Calculated properties

KGa3 (I-4m2) by r²SCAN -> high-frequency dielectric constant 25.8, phonon contribution to the static permittivity 3.95, optical refractive index 5.08, Δn 0.782, sub-bandgap reflectance 0.451, electronic contribution to the polarizability 20.3 Å³ per formula unit
Ca2Nb2O7 (P-1) by r²SCAN -> stiffness matrix element C11 151 GPa, stiffness matrix element C12 68.3 GPa, stiffness matrix element C13 62.7 GPa, stiffness matrix element C22 121 GPa, stiffness matrix element C23 44.8 GPa, stiffness matrix element C33 162 GPa
KCuO2 (010) covered by Ag (110) by r2SCAN+rVV10 -> shortest interatomic distance across the interface 2.21 Å, dipole-induced potential shift at the interface 2.19 eV
Ir7Rh2 (P-31m) by HSE (remark: doubtful: it includes the strain energy of another functional's geometry) -> formation enthalpy -0.01 eV per atom
TlPbNpCl6 (P-31c) by r2SCAN+U -> formation enthalpy -1.77 eV per atom
SrPtO3 (Imma), -1% biaxial strain in the (100) plane by r²SCAN (remark: without LO-TO splitting) -> highest optical phonon frequency at Γ 660 1/cm
Ta5Ga2Ge (I4/mcm) by r²SCAN -> small-sphere absorption in water over the 400–700 nm range 11 μm²/μm³, small-sphere absorption in water over the 700–1350 nm range 4.8 μm²/μm³
Zr4Al (I4/m) by GGA-PBEsol -> K0 101 GPa
BaNd2Sc2O7 (P42/mnm), at 600 K by r²SCAN -> cutoff frequency for 50% of the phonon heat transport 51 1/cm, cutoff frequency for 90% of the phonon heat transport 242 1/cm
PdAlGe2Ir2Te3 (P21/c) by r2SCAN+rVV10 -> V/N 20.3 Å³ per atom
KTl2PaI8 (P2/m) by r2SCAN+rVV10 -> electric field gradient (EFG) Vzz at potassium nuclei -1.45 ×10²¹ V/m², quadrupole asymmetry parameter for potassium 0.59, magnitude of e²qQ/h at the K site 2.11 MHz, K NQR frequency ν_NQR (highest line) 1.12 MHz, electric field gradient (EFG) Vzz at thallium nuclei 16.8 ×10²¹ V/m², quadrupole asymmetry parameter for thallium 0.34
BaLa2O4 (Fd-3m), missing O atom (v_O), in the growth that favours it most by r2SCAN with HSE06 band edges (remark: further charges may be stable) -> defect formation energy E^f for a mid-gap Fermi level -0.86 eV
Cs2LaCeS4 (P-3m1) by r2SCAN+rVV10 -> number of 4f electrons per cerium atom in filled states 1.2, occupied Ce 4f band center relative to the valence band maximum -0.31 eV, number of 3p electrons per sulfur atom in filled states 4.9, occupied S 3p band center relative to the valence band maximum -2.94 eV
LiCe2HfS5 (Cmc21) by HSE -> calculated band-gap energy 0.00 eV
C8H8Br (C222) by r2SCAN+rVV10 -> formation enthalpy 0.04 eV per atom
Ga2SeS (R3m) by r²SCAN -> density ρ 4.32 g cm⁻³, energy above the convex hull of competing phases 12 meV per atom, atomization energy per atom 3.51 eV per atom